[r2SCAN] Sc2MgPt4Zn in R-3m: calculated band gap = 0.00 eV
[HSE06] RbVBrCl4 in C2/m: calculated band gap = 2.42 eV
[r2SCAN] Sr4Ir6O19 in I23: shear modulus of elasticity = 37.0 GPa, tensile modulus = 100 GPa, Poisson's ratio ν = 0.35, density = 7.53 g/cm^3, bulk modulus of elasticity = 112 GPa, AU = 2.2
[PBEsol] SrHfO3 in Cmcm, +3% biaxial strain in the (010) plane: lowest zone-center optical phonon frequency (negative if imaginary) = -88.43 cm⁻¹, one-third of the trace of the high-frequency dielectric tensor = 4.475, long-wavelength refractive index n∞ averaged over polarisation directions = 2.115